According to HSE06+D3(BJ), monoclinic ordered GaTe0.25Se0.75 [Cm] (+2.4% uniaxial deformation along [010], cell otherwise fixed) has a calculated smallest direct gap of 1.348 eV.

At the r2SCAN+SOC level, 1T-HfSe2 shows a valence split off energy of 0.54 eV, a valence spin splitting of 0.00 meV, a valence spin splitting coefficient α of 0.00 eV Å, a conduction spin splitting of 0.00 meV and a conduction spin splitting coefficient α of 0.00 eV Å.

According to r2SCAN, the 119Sn Mössbauer spectrum of tetragonal ordered ZrCuSn0.5Si0.5As [P-4m2] has an isomer shift against CaSnO3 or SnO2 (Sn) of 1.71 mm/s, a quadrupole splitting (Sn) of 1.62 mm/s, a field gradient Vzz (Sn) of -19.6 ×10²¹ V/m² and a field gradient's asymmetry (Sn) of 0.00.

According to r2SCAN, SrAg2Al5 [Immm] has an electron phonon coupling lambda of 0.34, a three lowest branches share of lambda of 25 %, a superconducting temperature of 0.00 K, a superconducting temperature anisotropic of 0.00 K, a Sommerfeld coefficient with phonon enhancement of 6.4 mJ/(K² mol of formula units) and a states of both spins at Fermi level of 0.25 per eV per atom.